Computed values

## α-tungsten diphosphide
PET-MAD-S 1.6 (machine-learned potential) results
unit cell volume (Z = 4): 176.3 Å³
volume per atom: 14.69 Å³

## hexagonal Cs1 La2 O4 Rb1 in P-6m2
DFT-LDA results
cell volume V: 153.9 Å³
number of formula units Z: 1
volume per atom: 19.23 Å³

## monoclinic dimagnesium tricarbide (Mg$_{2}$C$_{3}$) in C2/m
DFT (PBEsol) results
cell volume (Z = 2): 107.7 Å³

## rock-salt magnesium selenide
DFT (PBEsol) results
volume of the conventional unit cell (Z = 4): 161.8 Å³
volume per atom: 20.23 Å³

## Be2Mn in P63/mmc
DFT (PBEsol) results
volume of the unit cell: 99.06 Å³
number of atoms in the cell: 12

## Zr2WO7 in C2
r²SCAN+rVV10 results
conventional cell volume (Z = 4): 494.8 Å³
volume per atom: 12.37 Å³

## orthorhombic Ge1 Ir1 Y1 in Pnma
r2SCAN meta-GGA results
cell volume: 224.0 Å³
number of formula units Z: 4
volume per atom: 18.67 Å³

## AgIn(SeO4)2 in C2/m
r2SCAN meta-GGA results
unit cell volume (Z = 2): 350.2 Å³
volume per atom: 14.59 Å³

## tetragonal antimony dioxide (SbO$_{2}$) in I4$_{1}$/amd
PW91 results
unit cell volume (12 atoms): 199.9 Å³

## trigonal Ni2 Rh1 in P-3m1
PET-OMat-S (machine-learned potential) results
conventional cell volume (3 atoms): 36.35 Å³

## orthorhombic Ga1 H2 K1 in Cmcm
r2SCAN meta-GGA results
cell volume V: 287.7 Å³
number of formula units Z: 4

## VMn5Al4 in P4/mmm
r2SCAN meta-GGA results
cell volume (Z = 1): 140.1 Å³

## trigonal Ge3 Sn1 in P3m1
PET-MAD-S 1.6 (machine-learned potential) results
volume of the unit cell: 104.5 Å³
number of formula units Z: 1

## orthorhombic Ba3 O6 Tm2 in Cmcm
HSE06 hybrid DFT results
unit cell volume (44 atoms): 795.5 Å³

## zinc-blende cadmium(II) selenide
PET-MAD-S 1.6 (machine-learned potential) results
unit cell volume: 230.8 Å³
number of atoms in the cell: 8

## rhombohedral cobaltous iodide (CoI$_{2}$) in R-3m
rev-vdW-DF2 results
cell volume (hexagonal axes): 239.9 Å³
number of atoms in the cell: 9